DFT results

Formula  Symmetry  Case  Theory  Result
Ru2RhGa3  #123  -  r2SCAN  Ru 4d partial density of states at the Fermi level per eV per Ru atom 1.35; Rh 4d partial density of states at the Fermi level per eV per Rh atom 0.41; Ga 4s partial density of states at the Fermi level per eV per Ga atom 0.016; Ga 4p partial density of states at the Fermi level per eV per Ga atom 0.11
CsPb2F5  #139  -1.6% [100] uniaxial strain  r2SCAN  lowest zone-center optical phonon frequency (negative if imaginary) 52.74 cm-1; mean electronic dielectric constant ε_∞ 3.133; long-wavelength index of refraction (isotropic average) 1.770